{"formula": "magnetite (Fe3O4)", "case": "at p = 15 GPa", "xc": "HSE06", "electronic DOS in a window of about ±0.4 eV centered on the Fermi energy [states/eV per atom]": 0.201, "spin polarisation near the Fermi level [%]": -100}